First-principles data

DFT-r2SCAN run on Sc3IrPd2Al3 (P-62m) finished: theoretical E_gap = 0.00 eV
r2SCAN+rVV10 run on ThCr2Ge2 (I4/mmm), under an applied pressure of 7.5 GPa finished: theoretical E_gap = 0.00 eV